First-principles data

With r2SCAN meta-GGA, we obtain for IrPdZnAl (space group P4mm) a real permittivity ε′ at 633 nm of -3.0 and a dielectric loss factor ε″ at 633 nm wavelength of 17. With PET-OMat-S (machine-learned potential), we obtain for Ca3S2Te (space group P-3m1) an elastic tensor component C$_{44}$ of 37.77 GPa, a Poisson's ratio ν$_{H}$ in the Hill approximation of 0.233, a v$_{L}$ (polycrystal) of 5.284 km/s, a v$_{t}$ (polycrystal) of 3.116 km/s and a Debye temperature from elastic constants of 345.9 K. With r²SCAN+U, we obtain for KPbPuBr$_{6}$ (space group P4$_{2}$nm) an energy above the convex hull of 37 meV per atom and a density of 4.57 g/cc. Calculations on K$_{3}$H$_{2}$Br (space group P$\bar{3}$m1) with DFT (PBEsol) yield a lowest q = 0 optical phonon frequency ν$_{opt}$ (minus sign if imaginary) of 60.20 cm^-1, an ε$_{∞}$ (isotropic average) of 2.783, an orientationally averaged refractive index in the long-wavelength limit of 1.668 and a birefringence n$_{∥}$ − n$_{⊥}$ relative to the optic axis of 0.002. Calculations on elpasolite cesium silver indium chloride with r²SCAN and r²SCAN+rVV10 yield a high-frequency dielectric constant of 3.44, an ionic contribution to the dielectric constant of 4.42, a refractive index (RI) of 1.85, an optical birefringence of 0.000, a below-gap reflectance of 0.090 and an electronic polarizability volume of 30.3 Å³ per formula unit. Calculations on MoFe$_{4}$Au (space group F$\bar{4}$3m) (-2% biaxial strain in the (001) plane) with EAM (force field) yield a mean atomic volume of 12.9 Å³ per atom. Calculations on Mg2SeTe (space group I-42d) with DFT-LDA yield a formation enthalpy of -0.99 eV atom⁻¹. Calculations on Ba$_{4}$MnTaO$_{8}$ (space group Cmmm) with GW (G0W0@r²SCAN) yield a theoretical smallest direct gap of 2.62 eV, a theoretical energy gap including spin-orbit interaction of 2.17 eV, a QP weight at the VBM of 0.72 and a quasi-particle pole strength at the conduction band bottom of 0.71. Measurements on YbAs (Fm-3m) find a formation enthalpy of -61.8 kcal/mol, or -1.34 eV/atom (NaCl structure). With r²SCAN+rVV10, we obtain for YbAs (space group Fm-3m) a formation enthalpy of -1.43 eV atom⁻¹. With r²SCAN+rVV10, we obtain for YSc$_{2}$Sb (space group Cmcm) an Y-4d N(E$_{F}$) per eV per Y atom of 0.71, a Sc-3d N(E$_{F}$) per eV per Sc atom of 1.14, a Sb-5s N(E$_{F}$) per eV per Sb atom of 0.008 and a Sb-5p N(E$_{F}$) per eV per Sb atom of 0.079. With r2SCAN meta-GGA, we obtain for BaPr$_{2}$FeS$_{5}$ (space group I4/mcm) a barium 5p occupation number per atom of 6.0, a barium 5p band centre (filled states only, valence band top at zero) of -13.53 eV, a praseodymium 5d occupation number per atom of 1.9, an iron 3d occupation number per atom of 6.4, an iron 3d band centre (filled states only, valence band top at zero) of -3.70 eV and a sulfur 3p occupation number per atom of 4.9. Calculations on K$_{2}$Na$_{2}$OSe (space group P4mm) (-0.8% biaxial strain in the (100) plane) with HSE06 hybrid DFT yield a theoretical energy band gap of 2.85 eV. With r²SCAN+U, we obtain for SrCu$_{3}$Pd$_{4}$O$_{12}$ (space group Im$\bar{3}$) an optical absorption per unit volume of a small spherical particle in water between 400 and 700 nm of 13 μm²/μm³ and an optical absorption per unit volume of a small spherical particle in water between 700 and 1350 nm of 4.0 μm²/μm³. Calculations on a neutral selenium vacancy defect (Vac$_{\mathrm{Se}}$) in Ra$_{3}$Ge$_{2}$Si$_{2}$Se (space group Ima2) (Se-rich) with r²SCAN+rVV10 yield a formation energy of 4.65 eV. Calculations on LiLuW2O8 (space group P2/c) with r2SCAN meta-GGA yield an rms displacement u$_{rms}$ of Li along [100] at T = 298 K of 0.118 angstrom, a u$_{rms}$(Li) along b at 298 K of 0.179 angstrom, a u$_{rms}$,∥c(Li, 298 K) of 0.128 angstrom, an rms displacement u$_{rms}$ of Lu along [100] at T = 298 K of 0.092 angstrom, a u$_{rms}$(Lu) along b at 298 K of 0.086 angstrom and a u$_{rms}$,∥c(Lu, 298 K) of 0.080 angstrom. With r²SCAN+rVV10 with HSE06 band edges, we obtain for O vacancy in Ta2Mo2O11 (space group R-3m) (site 18h at 0.16 0.84 0.08, in the growth that favours it most) (remark: further charges may be stable) a formation energy for E$_{F}$ in the middle of the band gap of -0.18 eV.